At the r2SCAN meta-GGA level, trigonal PbTlTi2Hf4B10 in P3m1, no. 156 shows a formation energy of -0.9 eV atom⁻¹. According to r2SCAN meta-GGA, quartz-type BAsO4 has an average second-order on-site IFC of B atoms of 450 N/m, an average second-order on-site IFC of As atoms of 818 N/m and an average second-order on-site IFC of O atoms of 364 N/m. At the r2SCAN meta-GGA level, orthorhombic Ga2Co2Sr in Fddd, no. 70 shows an absolute value of eQV_zz/h at the cobalt nucleus of 52.7 MHz, a maximum cobalt nuclear quadrupole resonance (NQR) frequency of 11.1 MHz, an electric field gradient Vzz at Ga of 9.68 ×10²¹ V/m², a η of the EFG at Ga of 0.90, an absolute value of eQV_zz/h at the gallium nucleus of 40.0 MHz and a maximum gallium nuclear quadrupole resonance (NQR) frequency of 22.5 MHz. At the r2SCAN meta-GGA level, monoclinic InMg2Ge in P21/m, no. 11 shows an absolute value of eQV_zz/h at the germanium nucleus of 14.5 MHz and a maximum germanium nuclear quadrupole resonance (NQR) frequency of 2.24 MHz. At the r2SCAN meta-GGA level, monoclinic GaNiSc in C2/m, no. 12 shows an unscreened Drude plasma frequency ħω_p of 4.41 eV, a smallest principal Drude plasma energy ħω_p of 3.51 eV, a ħω of the lowest plasmon of 14.35 eV, a quasi-static Q_LSPR (−ε1/ε2) at 633 nm of 0.15, a solar absorptance of an opaque sample of 40 % and a T_lum (film thickness 10 nm) of 26 %. At the HSE06 hybrid DFT level, orthorhombic SnPbTeSe in Pmm2, no. 25 shows a longest Te bond length in the first coordination shell of 3.295 Å. At the HSE06 hybrid DFT level, the triclinic Cu8Sr16O23(1-10) surface in P-1, no. 2 (Sr8O8-terminated, with Cu8O7 beneath, from the bulk band edges) shows a surface ionization potential of 3.1 eV. At the r2SCAN+SOC level, negative charge carriers (e⁻) in hexagonal CuY3GeSe7 in P63, no. 173 shows a 900 K Seebeck coefficient when doped to 1e+18 carriers per cubic centimeter of -623 μV K⁻¹, a 900 K Seebeck coefficient when doped to 1e+19 carriers per cubic centimeter of -425 μV K⁻¹, a 900 K Seebeck coefficient when doped to 1e+20 carriers per cubic centimeter of -234 μV K⁻¹ and a 900 K Seebeck coefficient when doped to 1e+21 carriers per cubic centimeter of -71 μV K⁻¹. According to r2SCAN meta-GGA, orthorhombic BiNiMg4 in Immm, no. 71 has a R at λ = 450 nm of 61 %, a R at λ = 550 nm of 62 %, a R at λ = 633 nm of 62 % and a R at λ = 650 nm of 62 %. According to r2SCAN meta-GGA, orthorhombic InCu3BaS4 in Ama2, no. 40 has a low-frequency dielectric constant of 13. According to r2SCAN+rVV10, monoclinic UAcK2Se4 in P2/m, no. 10 has an electric field gradient Vzz at Ac of 10.8 ×10²¹ V/m² and a η of the EFG at Ac of 0.50. According to SOGGA, tetragonal SnAg2MgS4 in P-42m, no. 111 has an incompressibility of 63 GPa. According to r2SCAN meta-GGA, Ag2Cr3NbS8 in C2 has a rigidity modulus of 23.0 GPa, a tensile modulus of 63.4 GPa, a Poisson's coefficient ν of 0.37, a ρ of 4.43 g/cc, a modulus of hydrostatic compression of 84.3 GPa and a Ranganathan–Ostoja-Starzewski anisotropy index of 0.99. At the r2SCAN meta-GGA level, hexagonal Zn5Mg in P6/mmm, no. 191 shows a maximum ρλ over the transport axes of 10.5 ×10⁻¹⁶ Ω m². According to r2SCAN with the coupling to phonons, rhombohedral YLi4P2 in R-3m, no. 166 has a Sommerfeld coefficient γ (r2SCAN, SOC-corrected where applicable) of 4.75 mJ/(mol K²). At the HSE06 hybrid DFT level, negative charge carriers (e⁻) in tetragonal Bi2PrO4I in P4/mmm, no. 123 shows a 900 K Seebeck coefficient when doped to 1e+18 carriers per cubic centimeter of -469 μV K⁻¹, a 900 K Seebeck coefficient when doped to 1e+19 carriers per cubic centimeter of -275 μV K⁻¹ and a 900 K Seebeck coefficient when doped to 1e+20 carriers per cubic centimeter of -110 μV K⁻¹. At the DFT (PBEsol) level, Ba4SbTe2Cl in I4/mmm (remark: doubtful) shows a me* of 0.35 mₑ. According to r2SCAN+U+rVV10, triclinic MoTlH2Br8 in P-1, no. 2 has an average Tl Bader charge of 0.87 e, an average Mo Bader charge of 1.71 e, an average H Bader charge of 0.21 e and an average Br Bader charge of -0.37 e. According to r2SCAN meta-GGA, orthorhombic In2Au2Y in Pmmn, no. 59 has an imaginary part of the interband dielectric function at 3 eV of 12 and an imaginary part of the interband dielectric function at 5 eV of 4.5. At the r2SCAN meta-GGA level, trigonal Zr3ScC2Te2 in P3m1, no. 156 shows a real dielectric function ε1(633 nm) of 2.8 and an ε″(633 nm) of 11. At the r2SCAN meta-GGA level, hexagonal GaSc4C2As in P-6m2, no. 187 shows an ωp of 4.65 eV, a vF,rms of 8.22 ×10⁵ m/s, a figure of merit ρ0λ of 20.4 ×10⁻¹⁶ Ω m², a lowest Drude plasma frequency of 0.18 eV, a max. plasma freq. of 5.69 eV and a best-axis ρλ of 13.6 ×10⁻¹⁶ Ω m². According to r2SCAN+rVV10, rhombohedral C in R-3m, no. 166 has an occupation n_2p per C atom of 2.9 and an occupied C 2p band center relative to the Fermi level of -7.13 eV. At the r2SCAN with hybrid band edges level, an a-Ta0.8Ge0.2O2.4/4H-SiC stack (remark: a learned potential made the glass; this method failed a lab check: barrier for electrons) shows a conduction band offset (CBO, the insulator relative to the semiconductor) of 0.431 eV. According to r2SCAN+rVV10, orthorhombic CaKBr2Cl in Cmcm, no. 63 has a volume of 30 Å3/atom. At the r2SCAN meta-GGA level, hexagonal PdZr6Te2 in P-62m, no. 189 shows an imaginary part of the interband dielectric function at 0.5 eV of 65, an imaginary part of the interband dielectric function at 0.75 eV of 49, an imaginary part of the interband dielectric function at 1 eV of 33, an imaginary part of the interband dielectric function at 1.25 eV of 38, an imaginary part of the interband dielectric function at 1.5 eV of 29 and an imaginary part of the interband dielectric function at 2 eV of 23. At the r2SCAN+rVV10 shifted to the HSE06 gap level, monoclinic Hg3Bi2S2Cl8 in C2/m, no. 12 shows a long-wavelength limit of the optical refractive index n∞ of 2.21, an optical dielectric constant of 4.88, a refractive index at 589 nm of 2.30, a zero-frequency electronic birefringence Δn(0) of 0.087, a birefringence Δn at 589 nm of 0.098 and an Abbe number Vd of 18. According to r2SCAN+rVV10, monoclinic SrN2H6Br2 in C2/m, no. 12 has a me* of 0.42 mₑ. According to r2SCAN+rVV10, cubic GaP(100) with a cubic RbBr(100) overlayer has a work of interfacial separation of 0.29 J m-2, a d_min (film–substrate) of 2.60 Å and a dipole potential step across the interface of -1.32 eV. According to DFT-LDA, monoclinic ordered Cs0.75Rb1.25S in Pm, no. 6 (remark: doubtful) has a mh* (harmonic average over directions) of 1.953 mₑ. According to r2SCAN+rVV10, cubic ZrAg3KS4 in P-43m, no. 215 has an electric field gradient Vzz at K of 0.00 ×10²¹ V/m², an electric field gradient Vzz at Ag of -3.61 ×10²¹ V/m², a η of the EFG at Ag of 0.00, an electric field gradient Vzz at Zr of 0.00 ×10²¹ V/m², an electric field gradient Vzz at S of -5.96 ×10²¹ V/m² and a η of the EFG at S of 0.00. At the r2SCAN+D3(BJ) level, C6H4F8N2O6 in P-1 (at 0.5 GPa) (remark: doubtful) shows a mh* (harmonic average over directions) of 4.828 mₑ. According to r2SCAN meta-GGA, cubic SnZnRuCo in F-43m, no. 216 has a volume-normalized absorption cross section of a small nanosphere in water (400–700 nm) of 22 μm²/μm³ and a volume-normalized absorption cross section of a small nanosphere in water (700–1350 nm) of 5.1 μm²/μm³.